Computed values

1. Sn$_{14}$Co$_{32}$Fe$_{13}$Li$_3$P$_2$ (P-4m2): DFT-r2SCAN volume of the conventional unit cell (Z = 1) 821.8 Å³
2. Al$_5$P$_2$AsBi$_2$ (C2): DFT (LDA) volume of the conventional unit cell (20 atoms) 483.9 Å³
3. PdRb$_2$F$_5$ (P4/mmm): DFT-r2SCAN volume of the conventional unit cell (8 atoms) 154.3 Å³, volume per atom 19.29 Å³
4. Cs4Ag2PAs (Amm2): DFT-PBEsol volume of the conventional unit cell (16 atoms) 545.8 Å³, volume per atom 34.11 Å³
5. Li3N (P6/mmm): LAK volume of the conventional unit cell 43.44 Å³, number of atoms in the cell 4, volume per atom 10.86 Å³
6. RuFeSi$_2$ (P4/mmm): DFT-r2SCAN volume of the conventional unit cell (Z = 1) 45.74 Å³, volume per atom 11.43 Å³
7. CdZnTe2 (P-4m2): PBE+D4+SOC volume of the conventional unit cell 125.1 Å³, number of formula units Z 1
8. GaNiPdTi (F-43m): r2SCAN+rVV10 volume of the conventional unit cell 217.9 Å³, number of formula units Z 4
9. CdKP (P-6m2): WC volume of the conventional unit cell 82.74 Å³, number of formula units Z 1, volume per atom 27.58 Å³
10. SnZnPAs (I2$_1$2$_1$2$_1$): DFT-r2SCAN volume of the conventional unit cell (Z = 4) 382.4 Å³
11. Hg$_3$Cs$_2$I$_8$ (Cm): revPBE (remark: it relaxed far from the starting structure) volume of the conventional unit cell 1629 Å³, number of atoms in the cell 26
12. ZnCd3Te4 (P3m1): DFT-PBEsol volume of the conventional unit cell (8 atoms) 260.7 Å³